At the PBEsol level, orthorhombic AgAl$_3$ in Cmmm, no. 65 (constrained to the CuAl$_3$ lattice) (remark: doubtful) shows a Fermi-surface average of v$_F$ of 10.04 10⁵ m/s.
According to r2SCAN+rVV10, HgCrF8 in R-3 has a ρ$_{calc}$ of 4.96 g/cm3, a decomposition energy ΔE$_d$ (compound minus competing phases) of 78 meV atom⁻¹ and a cohesive energy per atom of 3.10 eV/atom.